formula & space group & functional & result \\
\hline
α-PbO2-type GeO2 & Pbcn & DFT (PBEsol) & volume of the unit cell (Z = 4) 110.8 Å³; volume per atom 9.230 Å³ \\
monoclinic RbCr$_{3}$O$_{8}$ & C2/m & r2SCAN+U & volume of the unit cell (Z = 2) 374.4 Å³ \\
rhombohedral YAlO$_{3}$ & R$\bar{3}$c & r2SCAN meta-GGA & volume of the unit cell (hexagonal axes) 304.1 Å³; number of formula units Z 6 \\
orthorhombic BaAgAuGa$_{2}$ & Imm2 & vdW-DF2 & volume of the unit cell (10 atoms) 270.8 Å³ \\
orthorhombic LaMgGe$_{2}$ & Pnma & r2SCAN meta-GGA & volume of the unit cell (16 atoms) 366.4 Å³ \\
trigonal ScAl$_{2}$Si$_{2}$ & P$\bar{3}$m1 & DFT (PBEsol) & volume of the unit cell (5 atoms) 90.55 Å³ \\
SnH & R-3m & DFT-LDA & volume of the unit cell (hexagonal axes) 213.7 Å³; number of atoms in the cell 12 \\
orthorhombic NaLa$_{2}$CuS$_{4}$ & Cmcm & r2SCAN+rVV10 & volume of the unit cell 784.3 Å³; number of atoms in the cell 32 \\